cubic AlRu2W (Fm-3m) by PBEsol => density of electronic states g(E) within roughly 0.2 eV on either side of the Fermi level 1.144 states/eV per atom, mean Fermi velocity ⟨vF⟩ 2.426 10⁵ m/s, modulus of rigidity (Hill average) 57.70 GPa, aggregate Young's modulus Y (VRH) 162.0 GPa, elastic constant C11 300.3 GPa, elastic constant C12 269.4 GPa
tetragonal HfN3Nb2 (I4/mmm), on the lattice of HfZr2N3 by PBEsol => density of electronic states g(E) within roughly 0.2 eV on either side of the Fermi level 0.419 states/eV per atom, orientationally averaged unscreened plasma frequency 7.262 eV, ħω_p,ab 8.803 eV, ⟨ρλ⟩ (orientational average) 7.752 10⁻¹⁶ Ω m², ρλ figure of merit for basal-plane transport 5.401 10⁻¹⁶ Ω m²
α-Zr (P63/mmc) by PBEsol => density of electronic states g(E) within roughly 0.2 eV on either side of the Fermi level 1.014 states/eV per atom, mean Fermi velocity ⟨vF⟩ 2.938 10⁵ m/s, orientationally averaged unscreened plasma frequency 4.134 eV, ħω_p,ab 3.938 eV, Drude plasma energy ħω_p along the c axis 4.500 eV, ⟨ρλ⟩ (orientational average) 12.40 10⁻¹⁶ Ω m²
tetragonal Mo2Ti (I4/mmm) by PBEsol => density of electronic states g(E) within roughly 0.2 eV on either side of the Fermi level 0.759 states/eV per atom, mean Fermi velocity ⟨vF⟩ 5.010 10⁵ m/s, modulus of rigidity (Hill average) 94.25 GPa, aggregate Young's modulus Y (VRH) 246.0 GPa, elastic constant C11 412.8 GPa, elastic constant C12 106.8 GPa